Computed values

formula & symmetry & system & theory & remark & result \\
\hline
SiSn & P3m1 & (0001) in-plane biaxial strain of -0.75% & DFT-PBEsol & doubtful & m_e* 0.26 m_0 \\
HgInSCl & R3m & - & DFT-HSE06 & - & theoretical bandgap energy 1.5 eV \\
ZnGaInO4 & P2/m & (Li_Zn–F_i) defect complex, long-range-ordered alloy & DFT-r2SCAN & Li_Zn–F_i can rearrange into a lower defect; F_i can rearrange into a lower defect & binding energy of the complex for (Li_Zn-F_i)′ from Li_Zn′ + F_i^× (positive = bound) 0.21 eV; binding energy of the complex for (Li_Zn-F_i)′′ from Li_Zn′ + F_i′ (positive = bound) -0.31 eV \\
X2-Lu2SiO5 & - & - & DFT-r2SCAN & - & phonon free energy at 50 K 75 meV/atom; phonon free energy at 100 K 73 meV/atom; phonon free energy at 200 K 64 meV/atom; phonon free energy at 298 K 47 meV/atom; phonon free energy at 600 K -38 meV/atom; phonon free energy at 1000 K -205 meV/atom \\